Task: estimate the Boltzmann transport with scattering in proportion to the density of states (r2SCAN's bands fitted to HSE06's, with spin-orbit coupling) result for indium monotelluride (P6₃/mmc, no. 194) (temperature: 600, bands: hse06, doping: 19).
Answer: Seebeck coefficient with 10¹⁹ electrons per cm³ at 600 K, with scattering in proportion to the density of states -273 μV/K and Seebeck coefficient with 10¹⁹ holes per cm³ at 600 K, with scattering in proportion to the density of states 208 μV/K